First-principles data

r²SCAN+rVV10 run on KIrTe2 (R-3m) finished: density = 7.31 g/cm³, formation energy with respect to competing phases = 44 meV per atom, cohesive energy = 4.00 eV atom⁻¹
r²SCAN+U run on MnPtF6 (Fm-3m) finished: density = 4.71 g/cm³ [lab value: MnPtF6 (LiSbF6 type, R-3): density 5.64 g/cm³ (powder)]
PBEsol run on KSnP (P6_3mc) finished: atomic volume = 28.8 Å³ per atom
r²SCAN run on CsKAs3 (Fmmm) finished: density = 3.62 g/cm³, formation energy with respect to competing phases = 6 meV per atom, cohesive energy = 2.59 eV atom⁻¹